First-principles data

When orthorhombic Cs₂LiVS₄ (space group Fddd) is calculated with r2SCAN+rVV10, the one-dimensional rms displacement of Cs atoms at 0 K is 0.053 Å, the one-dimensional rms displacement of Li atoms at 0 K is 0.093 Å, the one-dimensional rms displacement of V atoms at 0 K is 0.047 Å and the one-dimensional rms displacement of S atoms at 0 K is 0.063 Å.

We ran optB88-vdW on orthorhombic In₄GaSb₃Te₃ (space group Pmm2) (remark: doubtful: it includes the strain energy of another functional's geometry) and found that its ΔH_f is -0.17 eV per atom.

When hexagonal ZrTiAsP (space group P6₃mc) is calculated with r2SCAN meta-GGA, the absolute value of the nuclear quadrupole coupling constant of titanium is 10.5 MHz, the highest pure quadrupole resonance frequency of titanium is 2.25 MHz, the principal component of the electric field gradient at the arsenic site is -1.22 ×10²¹ V/m², the asymmetry parameter η of the As EFG tensor is 0.00, the absolute value of the nuclear quadrupole coupling constant of arsenic is 9.21 MHz and the highest pure quadrupole resonance frequency of arsenic is 4.60 MHz.

We ran r2SCAN+rVV10 on the (100) facet of orthorhombic Cd₃AsTe₂ (space group Cmc2₁) and found that its WF is 5.64 eV.

When monoclinic AlWO₄ (space group P2₁/c) is calculated with r2SCAN+U, the total magnetic moment per atom is 0.00 μB/atom.

When C8H10Cl2O2Ru (space group P-1) is calculated with r2SCAN+rVV10, the average QTAIM charge of Ru is 0.97 e, the average QTAIM charge of H is 0.14 e, the average QTAIM charge of C is 0.13 e, the average QTAIM charge of O is -1.16 e and the average QTAIM charge of Cl is -0.57 e.

When tetragonal NaLi₃SiO₄ (space group I4₁/a) is calculated with HSE06 hybrid DFT, the computed smallest valence-to-conduction band separation at the same k-point is 6.51 eV and the computed energy gap including spin-orbit interaction is 6.47 eV.

We ran r2SCAN+rVV10 on monoclinic RbTlO (space group C2/m) and found that its electron effective mass along a direction 9° from [101̄] is 0.34 m_0, its electron effective mass along a direction 30° from the reciprocal axis c* is 0.46 m_0 and its electron effective mass along [010] is 0.48 m_0.

When tetragonal ordered Sr₀.₈Ca₀.₂Te (space group I4/mmm) (absolute temperature 600 K) is calculated with r2SCAN+rVV10, the frequency ω at which the normalized cumulative κ_L of 100 nm grains reaches 50% is 62 1/cm and the frequency ω at which the normalized cumulative κ_L of 100 nm grains reaches 90% is 96 1/cm.

When the Ag_Ta defect in rhombohedral AgTaO₃ (space group R3̄c) (equilibrated with the crystal's decomposition phases) is calculated with r2SCAN with HSE06 band edges, the defect formation energy ΔH_D,q (q = -3, E_F = E_V) is 6.64 eV.

We ran r2SCAN meta-GGA on cubic Ba₂AuScO₆ (space group Fm3̄m) and found that its static k value is 22.9.

When trigonal CdTiSeO₆ (space group P312) is calculated with evGW0@r2SCAN, the computed minimum direct band gap is 4.286 eV.

We ran r2SCAN+U on the (110) facet of orthorhombic CrMo₂F₉ (space group Cmcm) and found that its surface ionisation energy is 7.94 eV.

We ran r2SCAN meta-GGA on Li6MgO4 (space group P42/nmc) and found that its E_above_hull is 19 meV/atom, its cohesive energy E_c is 4.19 eV per atom and its D_calc is 2.21 g/cm3.

We ran HSE06 + SOC on Zn0.8125Mg0.1875Se/Ge on Ge(110) and found that its valence-band edge of the first layer above that of the second layer is -1.688 eV, its computed energy gap of the first layer is 2.498 eV and its computed energy gap of the second layer is 0.716 eV.

We ran PET-MAD-S 1.6 (machine-learned potential) on the neutral V_Ir defect in tetragonal IrAlO₄ (space group I4₁md) (48-atom host supercell, chemical potentials taken from the elemental phases) and found that its formation enthalpy is 7.53 eV.